crystal & symmetry & system & functional & result \\
\hline
CuSrF6 & R-3m, rhombohedral & - & HSE06 & theoretical energy gap 0.7 eV \\
Ba2GeSe4 & P21/m, monoclinic & Sn incorporated on the Ge sublattice (Sn_Ge), 1 in every 4 substituted & ωB97X & theoretical largest gap near E_F 7.143 eV; theoretical ε(lowest unoccupied) − ε(highest occupied) 7.143 eV \\